With DFT-PBE, we obtain for KNiP3O9 in R3 a volume of the conventional unit cell (hexagonal axes) of 638.7 Å³ and a number of formula units Z of 3. With DFT-PBEsol, we obtain for CsKSe in F-43m a volume of the conventional unit cell of 513.0 Å³, a number of formula units Z of 4 and a volume per atom of 42.75 Å³.